DFT results

tetragonal TlCuCd2Sb2Se4S2 (space group I-42m, No. 121), temperature: 300; HSE; HSE06 κph(300 K) along the crystallographic c axis from the Peierls–Boltzmann equation 0.31 W m-1 K-1
MgZn2-type LuRe2; r²SCAN; frequency of the highest phonon mode 233 cm⁻¹; mean phonon frequency 130 cm⁻¹; Debye temp. (from avg. phonon frequency) 250 K; widest phononic band gap 0 cm⁻¹; zero-point energy correction 24.2 meV/atom; constant-volume specific heat (Cv, 298 K) 0.132 J/(g K)
rhombohedral Li2CdGeBr6 (space group R3, No. 146); HSE; calculated E_gap 3.41 eV
Sc3Ag4Zn2 (space group Cccm), (132) surface; r2SCAN+rVV10; E_surf 1.37 J/m^2